First-principles data

BaMg3(CO3)4 (R32) was studied in r²SCAN (remark: signs depend on the cell's orientation), where its piezoelectric strain coefficient (d11) equals 4.8 pC/N and its piezoelectric strain coefficient (d14) equals -8.9 pC/N.
Within r2SCAN and HSE06, Gd2Ge2O7 (P1, #1) (remark: signs depend on the cell's orientation) is found to have a piezoelectric strain coefficient (d11) of -3.2 pC/N, a piezoelectric strain coefficient (d12) of -1.5 pC/N, a piezoelectric strain coefficient (d13) of 5.1 pC/N, a piezoelectric strain coefficient (d14) of -12.2 pC/N, a piezoelectric strain coefficient (d15) of -19.5 pC/N and a piezoelectric strain coefficient (d16) of -22.0 pC/N.
Within r2SCAN+rVV10 and r2SCAN, Ba4BiSbO (I4mm, #107) (remark: signs depend on the cell's orientation) is found to have a piezoelectric strain coefficient (d15) of 7.3 pC/N, a piezoelectric strain coefficient (d31) of -3.3 pC/N and a piezoelectric strain coefficient (d33) of 13.4 pC/N.
Bi2Se2S (R3m, #160) was studied in r2SCAN+rVV10 and r2SCAN (remark: signs depend on the cell's orientation), where its piezoelectric strain coefficient (d15) equals -17.1 pC/N, its piezoelectric strain coefficient (d22) equals 5.4 pC/N, its piezoelectric strain coefficient (d31) equals 0.0 pC/N and its piezoelectric strain coefficient (d33) equals -6.1 pC/N.